Simulation summary

YPt$_{4}$Zn (No. 216) by r²SCAN -> V$_{zz}$ at the Y nucleus 0.00 ×10²¹ V/m², V$_{zz}$ at the Zn nucleus 0.00 ×10²¹ V/m²
gamma′-Ni$_{3}$Al (No. 221), -1% uniaxial strain along [001] by HSE06 -> net magnetization 0.30 μB/atom; vs lab value: unstrained Ni3Al (L12, Pm-3m): saturation moment per atom = 0.0575 μB
amorphous Ge34As32Te34 by r²SCAN (remark: a learned potential made the glass) -> static dielectric constant 20.179
La$_{6}$RuIr$_{2}$Br$_{3}$ (No. 12) by r2SCAN+rVV10 -> DOS(E$_{F}$) (with SOC) 0.36 per eV per atom
CsSb$_{2}$F$_{7}$ (No. 15), (100) slab, outermost layer a half layer of F, subsurface SbF, from the bulk band edges by HSE06 -> VBM depth below vacuum 7.98 eV
Rh$_{2}$MoO$_{6}$ (No. 136), conduction-band electrons by r2SCAN + spin-orbit coupling (remark: The undoped crystal's own electrons and holes change the coefficient by 10 μV/K or more up to 10²¹ per cm³ at 300 K, up to 10²¹ at 600 K and up to 10²¹ at 900 K, and the second set's often at heavier doping and lower temperature too. Those values, of which some even have their sign reversed, hang on the overlap, and on giving electrons and holes the same relaxation time. r2SCAN can close a real gap. HSE06 gives these bands a gap of 0.63 eV) -> 900 K Seebeck coefficient when doped to 1e+18 carriers per cubic centimeter -31 μV/K, 900 K Seebeck coefficient when doped to 1e+19 carriers per cubic centimeter -31 μV/K, 900 K Seebeck coefficient when doped to 1e+20 carriers per cubic centimeter -33 μV/K, 900 K Seebeck coefficient when doped to 1e+21 carriers per cubic centimeter -48 μV/K
Pb$_{2}$CuUS$_{5}$ (No. 36) by r²SCAN -> electron effective mass along the c axis 6.7 mₑ, a-axis electron effective mass 11 mₑ
Pt$_{6}$AgAu (No. 123), 1 + 1 superlattice by MACE-MPA-0 (machine-learned potential) -> V/N 16.0 Å³/atom
Ag$_{2}$HgGeSe$_{2}$Te$_{2}$ (No. 42), +1.5% uniaxial strain along [100] by PET-MAD-S 1.6 (machine-learned potential) -> wavenumber of the lowest-lying optical phonon at the Brillouin zone centre (negative if imaginary) 17.21 1/cm
ScHfIr$_{2}$ (No. 71) by SG4 -> density of states within about 0.4 eV of the Fermi energy 0.525 states/eV per atom
Hf2ZrO5Se (P21/c) by r2SCAN+rVV10 -> formation enthalpy -3.44 eV/atom
CoAg (No. 129) by LDA -> MAE density (easy axis if positive) -1.316 MJ/m³, orbital moment of the most magnetic element 0.066 μ_B, Poisson's ratio ν$_{H}$ in the Hill approximation 0.342, polycrystalline longitudinal sound velocity 4.883 km/s, S-wave velocity of the polycrystalline material 2.393 km/s, Debye characteristic temperature from elastic data 339.3 K
NbFe$_{2}$In (No. 225), +2% biaxial strain in the (110) plane by r²SCAN -> wavenumber of the lowest-lying optical phonon at the Brillouin zone centre (negative if imaginary) 177.1 1/cm
NaCa$_{2}$MnBr$_{8}$ (No. 10) by r2SCAN+U+rVV10 -> net magnetization 0.00 μB/atom
Li$_{2}$CdSnTe$_{4}$ (No. 82) by r²SCAN -> m$_{e}$* 0.48 mₑ
CsMnO$_{4}$ (No. 62) by r²SCAN -> G 6.8 GPa, modulus of elasticity 17.9 GPa, transverse contraction ratio 0.32, ρ 3.64 g cm⁻³, bulk modulus (K) 16.2 GPa, elastic anisotropy (universal index) 1.2; vs lab value: density = 3.597 g/cm³ (orthorhombic)